Computed values

r2SCAN+rVV10 run on C9H17NO6 in P21, neutral O vacancy, site 2a at 0.04 0.38 0.4, O-rich finished: unrelaxed defect formation energy = 5.49 eV, change in net magnetic moment = 0.0 Bohr magnetons
r2SCAN+rVV10 run on GaCdSbS in R3m, neutral V_{S}, S-rich growth conditions finished: unrelaxed defect formation energy = 3.74 eV, change in net magnetic moment = 0.0 Bohr magnetons
r²SCAN run on Ta4Ba3O12 in Im-3m, neutral V_{Ta}, Ta-rich growth conditions finished: unrelaxed defect formation energy = 8.56 eV, change in net magnetic moment = 0.0 Bohr magnetons
r2SCAN+U run on BaMoO3 in P4/mmm, neutral Ba vacancy, Ba-rich (remark: Another defect let the crystal relax to a form that is 19 meV per atom lower, so the crystal is unstable at 0 K, and these numbers are for the undistorted form) finished: unrelaxed defect formation energy = 6.62 eV
r2SCAN+rVV10 run on Zn4Te3Se in P-43m, neutral Te vacancy, Te-rich finished: unrelaxed defect formation energy = 4.38 eV, change in net magnetic moment = 0.0 Bohr magnetons
r²SCAN run on SrAl2P2O8F2 in P2_12_12_1, neutral V_{P}, 4a site (0.03, 0.53, 0.5), P-rich conditions finished: unrelaxed defect formation energy = 17.15 eV, change in net magnetic moment = 1 Bohr magnetons
r²SCAN run on Ho5S7 in C2/m, neutral V_{Ho}, 4i site at (0.11, 0, 0.42), Ho-rich conditions finished: unrelaxed defect formation energy = 3.78 eV
r2SCAN+rVV10 run on anorpiment (As2S3) in P-1, neutral As vacancy, site 2i at 0.39 0.36 0.67, As-rich finished: unrelaxed defect formation energy = 3.93 eV, change in net magnetic moment = 1 Bohr magnetons
r²SCAN run on Al8Cu4U in I4/mmm, neutral V_{Al}, Wyckoff 8j, x = 0.28, y = 0.5, z = 0, aluminum-rich growth finished: unrelaxed defect formation energy = 1.16 eV, change in net magnetic moment = 0.3 Bohr magnetons
r²SCAN run on γ-Zn11Co2, neutral V_{Zn}, 8c position, (x, y, z) = (0.4, 0.4, 0.4), zinc-rich environment finished: unrelaxed defect formation energy = 0.93 eV, change in net magnetic moment = 1.4 Bohr magnetons
r²SCAN run on BaNb2V2O11 in R-3m, neutral V vacancy, V-rich finished: unrelaxed defect formation energy = 16.94 eV, change in net magnetic moment = 1 Bohr magnetons
r²SCAN run on Pd3SrO4 in Pm-3n, neutral V_{Sr}, Sr-rich growth conditions finished: unrelaxed defect formation energy = 7.73 eV, change in net magnetic moment = 0.0 Bohr magnetons
r2SCAN+rVV10 run on Hf3Te2 in I4/mmm, neutral V_{Te}, Te-rich growth conditions finished: unrelaxed defect formation energy = 3.46 eV
r²SCAN run on bcc aluminium, neutral V_{Al}, Al-rich growth conditions finished: unrelaxed defect formation energy = 0.34 eV
r²SCAN run on CeNi2Sb2 in P4/nmm, neutral Ce vacancy, Ce-rich finished: unrelaxed defect formation energy = 4.26 eV, change in net magnetic moment = 1.2 Bohr magnetons
r²SCAN run on YPtP in P-6m2, neutral P vacancy, P-rich finished: unrelaxed defect formation energy = 3.61 eV, change in net magnetic moment = 0.0 Bohr magnetons
r²SCAN run on TaCu3Se3S in R3m, neutral V_{Ta}, Ta-rich growth conditions finished: unrelaxed defect formation energy = 6.39 eV, change in net magnetic moment = 1 Bohr magnetons
r²SCAN run on Heusler GaMnIr2, neutral V_{Ga}, Ga-rich growth conditions finished: unrelaxed defect formation energy = 3.05 eV, change in net magnetic moment = 0.0 Bohr magnetons
r²SCAN run on YCo2In in Pmma, neutral Y vacancy, Y-rich finished: unrelaxed defect formation energy = 2.86 eV, change in net magnetic moment = 0.5 Bohr magnetons
r²SCAN run on sulvanite Cu3NbS4 in P-43m, neutral Cu vacancy, Cu-rich finished: unrelaxed defect formation energy = 1.33 eV
r²SCAN run on SnAgPr in P6_3mc, neutral V_{Sn}, Sn-rich growth conditions finished: unrelaxed defect formation energy = 3.31 eV
r²SCAN run on Nb4Sr5O15 in P-3c1, neutral V_{Nb}, 4c position, (x, y, z) = (0, 0, 0.09), niobium-rich environment finished: unrelaxed defect formation energy = 18.85 eV, change in net magnetic moment = 1 Bohr magnetons